## At4LiSb (space group C2/m)
HSE06 results
calculated layer band gap: 1.86 eV

## Ba5O21Tm8Zn4 (space group I4/m)
r2SCAN results
mean phonon frequency (Ba): 108 cm-1
mean phonon frequency (Tm): 144 cm-1
mean phonon frequency (Zn): 199 cm-1
mean phonon frequency (O): 381 cm-1

## La2Ir3CuGe4 (space group P-4m2)
r2SCAN results
mean Bader basin volume (La): 20.6 Å³
mean Bader basin volume (Ir): 22.9 Å³
mean Bader basin volume (Cu): 14.4 Å³
mean Bader basin volume (Ge): 15.8 Å³

## As4La5S (space group Immm)
r2SCAN+rVV10 results
shear modulus: 44.9 GPa
Young's modulus: 112 GPa
Poisson ratio: 0.25
density: 5.96 g/cm³
hydrostatic bulk modulus: 74.6 GPa
universal anisotropy index: 0.96

## B2CLaNiRh (space group I-4m2)
r2SCAN results
unscreened plasma energy of free electrons: 3.91 eV
least unscreened plasma energy over polarisations: 3.71 eV
lowest plasmon: 11.35 eV
sunlight absorbed by an opaque piece: 48 %
daylight through a 10 nm film: 23 %
width of hyperbolic range: 0.00 eV

## wurtzite-stannite CdCu2S4Si
mBJ results
calculated widest gap near the Fermi level: 1.747 eV
calculated gap between filled and empty levels: 1.747 eV
observed: band gap = 2.45 eV (orthorhombic)

## alpha-quartz O2Si, Al_Si–Ga_Si pair
HSE06 results
binding energy (positive if they attract) (Fermi level at mid-gap): -1.30 eV
binding energy (positive if they attract) (Fermi level at the conduction band's bottom): -1.30 eV
binding energy (positive if they attract) (between neutral defects): 0.59 eV

## CsGdS4Si (space group P212121), temp. 600 K
r2SCAN+rVV10 results
lattice thermal conductivity: 0.56 W/(m K)
isotopically pure lattice thermal conductivity: 0.57 W/(m K)
lattice thermal conductivity in 100 nm grains: 0.51 W/(m K)
lattice thermal diffusivity: 0.38 mm²/s
isochoric heat capacity: 1.50 MJ/(m³ K)
heat capacity weighted anharmonic linewidth percent of frequency: 4.5

## P-421c Pd4S(100) on P4/mmm TaRu(111)
r2SCAN+rVV10 results
work of separation: 4.76 J/m²
shortest distance across: 2.48 Å
contact potential: 1.59 eV

## Ag3SbSe4 (space group Pmn21)
r2SCAN+rVV10 results
mean electron effective mass: 0.15 electron masses

## TiAgF6 (space group P-1)
PBEsol results
remark: doubtful: the gap is so narrow that the bands may be inverted
mean electron effective mass: 1.51 electron masses

## cristobalite-type GeO2 (space group P41212), N_O
r2SCAN with HSE06 band edges results
transition level above valence band (+1/0): 1.24 eV
transition level below conduction band (+1/0): 4.21 eV
transition level above valence band (0/-1): 3.48 eV
transition level below conduction band (0/-1): 1.97 eV

## ordered Hf2In0.5Al0.5 (space group Cmmm)
r2SCAN results
density: 11.30 g/cm³
mean distance to the nearest neighbour: 2.990 Å
lattice constant a: 4.829 Å
lattice constant b: 10.79 Å
lattice constant c: 4.826 Å
mean distance from the Al site to its 14 nearest neighbours: 3.202 Å

## Al2GaP3 (space group Cc)
Boltzmann equation in r2SCAN results
ratio of the lattice thermal conductivity in r2SCAN at 300 K in the best direction to that in the worst: 1.13
lattice thermal conductivity in r2SCAN at 300 K in the worst direction: 35.44 W/(m K)
mean width of the phonons, as a share of their frequency, in r2SCAN at 300 K: 0.4 %
mean lattice thermal conductivity at 300 K by the Boltzmann equation in r2SCAN: 37.91 W/(m K)

## CMo3N3Zr (space group Amm2)
r2SCAN results
density: 8.414 g/cm³
mean distance to the nearest neighbour: 2.135 Å
lattice constant a: 3.018 Å
lattice constant b: 8.575 Å
lattice constant c: 6.605 Å
mean distance from the Mo site to its 6 nearest neighbours: 2.203 Å

## hexagonal Dy2O3, Dy_i
HSE06 results
remark: 4f levels left out
transition level above valence band (0/-1): 5.65 eV
transition level below conduction band (0/-1): 0.10 eV